Computed values

r2SCANh gives Li8TcO6 (space group R-3) a theoretical energy gap of 3.25 eV.
r2SCAN predicts that Sr2CaTi3Si3 (space group P63/mcm) has a theoretical energy gap of 0.00 eV.
r2SCAN predicts that Ag3Zn2Ga6 (space group R-3m) has a theoretical energy gap of 0.00 eV.
mTASK gives ZnNbVO6 (space group Cm) (+2% uniaxial strain along [100], other dimensions held) a theoretical energy gap of 3.23 eV.
HSE06 gives K2Ca4Si8O21 (space group P-1) a theoretical energy gap of 6.39 eV.
r2SCAN predicts that SrPd4Ag (space group F-43m) has a theoretical energy gap of 0.00 eV.
r2SCAN+rVV10 gives AgGa15O16F16 (space group P2) a theoretical energy gap of 1.12 eV.
PBEsol predicts that AlPtCu4 (space group F-43m) has a theoretical energy gap of 0.00 eV.
HSE06 gives the CaIrCoSi2 (100) surface (space group I-4m2) (5.9 Å film) a theoretical energy gap of 0.00 eV.
HSE06 predicts that Li3CmS3 (space group R-3) has a theoretical energy gap of 3.94 eV.
WC predicts that RuGa2 (space group Fddd) (at 3 GPa) (remark: doubtful: the gap is so narrow that the bands may be crossed or inverted) has a theoretical energy gap of 0.14 eV. Measurements on RuGa2 (Fddd) at ambient pressure find an optical gap of 0.85 eV (298 K).
PBEsol gives CaCdZn2S4 (space group Amm2) (+0.75% uniaxial strain along [100]) a theoretical energy gap of 1.66 eV.